First-principles data

| Formula | Space group | Functional | Result |
|---|---|---|---|
| Cu2ZnGeTe4 | Fmm2 | DFT (r2SCAN) | cell volume V (Z = 4) 870.8 Å³ |
| ZrVCN | Pmma | HSE03+SOC | cell volume V (8 atoms) 84.75 Å³ |
| BaTa2O6 | P-31m | r2SCAN+rVV10 | cell volume V (Z = 1) 138.8 Å³; volume per atom 15.42 Å³ |
| Be2P3O6F7 | I212121 | r2SCAN+rVV10 | cell volume V (144 atoms) 3738 Å³; volume per atom 25.96 Å³ |
| WPd8 | I4/mmm | DFT-PBEsol | cell volume V (18 atoms) 261.8 Å³ |
| ordered In0.25Al0.75As | Amm2 | DFT (r2SCAN) | cell volume V 386.5 Å³; number of atoms in the cell 16 |
| Cr2Pt4Si | I4/mmm | DFT (r2SCAN) | cell volume V 418.9 Å³; number of atoms in the cell 28 |
| YScTe | P4/nmm | DFT-PBEsol | cell volume V 144.7 Å³; number of formula units Z 2 |
| AgZnPO4 | I-4 | DFT-PBEsol | cell volume V 188.8 Å³; number of formula units Z 2 |
| Si2HCl5 | P21/c | HSE06+D3 | cell volume V (32 atoms) 914.7 Å³ |
| MoNb7N8 | P2/m | DFT-PBEsol | cell volume V 166.0 Å³; number of atoms in the cell 16; volume per atom 10.38 Å³ |
| Sn2GeTe6 | R-3 | optPBE-vdW | cell volume V (hexagonal axes) 846.2 Å³; number of atoms in the cell 27; volume per atom 31.34 Å³ |
| Al3InS4Se2 | Cm | vdW-DF3-opt1 | cell volume V 505.0 Å³; number of atoms in the cell 20 |
| glaserite-type Rb3YV2O8 | - | PBE+U | cell volume V (14 atoms) 257.0 Å³ |
| MgCdO2 | R3m | DFT-PBEsol | cell volume V (hexagonal axes, 12 atoms) 167.6 Å³ |
| CdGaAsSe | R3m | DFT (r2SCAN) | cell volume V (hexagonal axes, 12 atoms) 306.3 Å³; volume per atom 25.53 Å³ |